First-principles data

- P21/c NdSe2(10-2) on Pnma BaCu2Se2(001): r²SCAN+rVV10 work of interfacial separation 1.55 J/m^2, minimum distance across the interface d_min 2.33 Å, interfacial dipole -0.249 eV
- AgCoO₂ (0001) (P6₃/mmc) grown on TlF₃ (010) (Pnma): r²SCAN+rVV10 work of interfacial separation 1.52 J/m^2, minimum distance across the interface d_min 2.30 Å, interfacial dipole -3.21 eV
- KF (100) (Fm3̄m) grown on MgS (100) (Fm3̄m): r²SCAN+rVV10 work of interfacial separation 0.548 J/m^2, minimum distance across the interface d_min 2.50 Å, interfacial dipole -3.43 eV
- Fm-3m CaF2(111) on R-3m NaErS2(0001): r²SCAN+rVV10 work of interfacial separation 0.506 J/m^2, minimum distance across the interface d_min 2.43 Å, interfacial dipole 1.04 eV
- Sn (100) coating on CoSi (001): r²SCAN+rVV10 work of separation (WoS) 1.89 J/m^2, work of adhesion (capped at twice the metal surface energy) 1.19 J/m^2, contact angle θ 0 degrees, interface spacing 2.09 Å
- NaBr (100) (Fm3̄m) grown on Ba₃In₂O₆ (001) (I4/mmm): r²SCAN+rVV10 work of interfacial separation 0.780 J/m^2, minimum distance across the interface d_min 2.35 Å, interfacial dipole 1.59 eV
- P-3m1 SrZn2P2(0001) on P63/mmc MoTe2(0001): r²SCAN+rVV10 work of interfacial separation 0.381 J/m^2, minimum distance across the interface d_min 3.22 Å, interfacial dipole 0.290 eV
- PrOBr (001) (P4/nmm) grown on Sr₃As₄ (110) (Fdd2): r²SCAN+rVV10 work of interfacial separation 0.41 J/m^2, minimum distance across the interface d_min 3.05 Å, interfacial dipole 0.60 eV